Calculated properties

At the r²SCAN level, LaAu3Zn (Pnma) shows a calculated energy gap including spin-orbit interaction of 0.00 eV.
At the r²SCAN level, Ta2WMn (Fm-3m) shows a wavelength of the dip in R(λ) of 630 nm and a reflectivity at the dip of 51 %.
According to r²SCAN, tetragonal SrIrPdGaSn (P4/nmm) has a dNN(Ir–Ga) of 2.47 Å, a dNN(Pd–Ga) of 2.57 Å, a dNN(Ir–Sn) of 2.68 Å and a dNN(Sr–Pd) of 3.30 Å.
According to r²SCAN, tetragonal CoRuAu₂ (I-4m2) (cell parameters taken from RuRhAu₂) has a calculated band-gap energy of 0.00 eV.